With MACE-MPA-0 (machine-learned potential), we obtain for InAl3P2Sb2 in #35 a unit cell volume of 418.4 Å³ and a number of formula units Z of 2.